Calculated properties

r²SCAN+U predicts that yttrium nickel manganese oxide (Y₂NiMnO₆) (P2₁/c) has a band gap pressure coefficient of 8.0 meV/GPa, a calculated hydrostatic deformation potential of the gap (dE_g/dlnV) of -1.56 eV, a log-log slope of magnetic moment versus volume of 0.23 and a K of 194 GPa.

r2SCAN meta-GGA predicts that Hf₂ON₂ (I4/mmm) has a band gap pressure coefficient of 4.9 meV/GPa, a calculated hydrostatic deformation potential of the gap (dE_g/dlnV) of -0.82 eV, a calculated slope of the minimum direct gap vs. ln(V/V_0) of -0.94 eV and a K of 167 GPa.

r2SCAN meta-GGA predicts that sodium zinc fluoride (Na₆ZnF₈) (Fm3̄m) has a band gap pressure coefficient of 72.2 meV/GPa, a calculated hydrostatic deformation potential of the gap (dE_g/dlnV) of -3.48 eV, a calculated slope of the minimum direct gap vs. ln(V/V_0) of -3.49 eV and a K of 48.3 GPa.

r²SCAN+rVV10 gives Ba₂Ca₂P₂O (I4/mmm) a band gap pressure coefficient of -53.5 meV/GPa, a calculated hydrostatic deformation potential of the gap (dE_g/dlnV) of 2.90 eV, a calculated slope of the minimum direct gap vs. ln(V/V_0) of 2.90 eV and a K of 54.1 GPa.